Task: estimate the DFT-HSE06 result for Cu3NbSe4 (#121).
Answer: net moment 0.00 μB/formula unit

Task: estimate the WC result for Co7Mn (#225).
Answer: total magnetic moment 10.89 μB/formula unit

Q: What does r2SCAN+rVV10 give for K2S5Si2 (#146)?
A: The net moment per formula unit is 0.00 μB.

Q: What does r2SCAN+rVV10 give for K2AgTaTe4 (Fddd)?
A: The magnetic moment per formula unit is 0.00 μB.

Q: What does DFT-PBE give for ZrMoWTiO8 (Pm) (remark: another spin order may be lower)?
A: The total magnetic moment is 1.81 μB/formula unit.

Q: What does DFT-r2SCAN give for Co4Cu (#71) (remark: another spin order may be lower)?
A: The magnetic moment is 7.13 μB per formula unit.

Task: estimate the PBEsol+SOC result for FeIn2PdTi2Zn2 (#115) (remark: another spin order may be lower).
Answer: total spin moment 0.95 μB/formula unit

Task: estimate the LAK result for daubréelite (Cr2FeS4).
Answer: magnetic moment 2.00 μB/formula unit

Task: estimate the DFT-PBEsol result for C5CrMoSi3 (#160) (remark: another spin order may be lower).
Answer: M_tot per f.u. 1.99 Bohr magnetons

Task: estimate the DFT-PBE result for Cs2Pa6As9 (P-31m).
Answer: total magnetic moment per formula unit 0.00 μB

Q: What does DFT-r2SCAN give for NaLi3Au2Bi2 (Pm)?
A: The total magnetization is 0.00 μB per formula unit.

Task: estimate the DFT-PBEsol result for Co4CuFePdPt5 (#6) (remark: another spin order may be lower).
Answer: magnetic moment 12.55 μB per formula unit

Q: What does DFT-PBE give for Nd2O2S (P-3m1) (remark: 4f moments left out)?
A: The total spin moment is 0.00 μB per formula unit.

Task: estimate the r2SCAN+rVV10 result for Ga15MoSi8Te8 (#5).
Answer: total magnetic moment 0.00 μB per formula unit

Task: estimate the DFT-r2SCAN result for TaNi2Zn (Fm-3m).
Answer: total spin moment 0.00 μB per formula unit

Q: What does DFT-r2SCAN give for Fe3GaP (#221) (remark: another spin order may be lower)?
A: The total spin moment per formula unit is 6.14 μB.

Q: What does DFT-r2SCAN give for NiPdTi2 (#6)?
A: The total magnetic moment is 0.00 μB/formula unit.

Q: What does r2SCAN+rVV10 give for TiTaMo (I4mm)?
A: The net magnetic moment is 0.00 μB/formula unit.

Task: estimate the r2SCANh result for Lu2O4Sr (#227).
Answer: magnetic moment per formula unit 0.00 μB

Q: What does DFT-PBEsol give for N4Sc5Zr (#8)?
A: The magnetic moment is 0.00 μB per formula unit.

Q: What does DFT-r2SCAN give for MoO6Rh2 (#3)?
A: The net magnetic moment is 0.00 μB per formula unit.

Q: What does r2SCAN+rVV10 give for Ba2Cl7Gd (#14)?
A: The magnetic moment per formula unit is 7.0 μB.

Task: estimate the DFT-r2SCAN result for OZnZr3 (#63).
Answer: total spin moment 0.00 μB per formula unit

Task: estimate the r2SCAN+rVV10 result for CsCu2Si (#194).
Answer: net moment 0.00 μB/formula unit

Q: What does DFT-r2SCAN give for ScZr7 (#71)?
A: The net magnetic moment is 0.00 μB/formula unit.

Task: estimate the DFT-PBEsol result for Cd2Ge2Sb3N (C2).
Answer: total magnetization 0.00 μB per formula unit

Q: What does DFT-r2SCAN give for NiS (Fm-3m)?
A: The total magnetic moment is 0.00 μB per formula unit.

Task: estimate the HSE06+D3 result for Ba4SbTe2F7 (R3m).
Answer: total magnetic moment 0.00 μB/formula unit

Task: estimate the PBE+U result for AgKO3V (#63) (remark: another spin order may be lower).
Answer: magnetic moment 1.00 μB/formula unit

Task: estimate the r2SCAN+U result for Na3W4O13 (I4/mmm).
Answer: magnetic moment 0.00 μB per formula unit

Q: What does DFT-r2SCAN give for Bi7H2Ta (#12)?
A: The net moment per formula unit is 0.00 μB.

Q: What does BLYP give for Al2Co3O12Si3 (#230) (remark: in its own antiferromagnetic order)?
A: The total spin moment is 0.00 μB/formula unit.